At the r2SCAN level, the scandium gold silicide Sc3Au4Si2 (C2/m) shows an elastic constant (C46) of -4.6 GPa.